Q: What does r2SCAN+rVV10 give for Ni2Te4I (#12)?
A: The sliding barrier ΔE_slide is 1.14 meV/Å^2.

Q: What does r2SCAN+rVV10 give for Na2ReBr6 (R-3)?
A: The sliding barrier ΔE_slide is 2.66 meV/Å^2.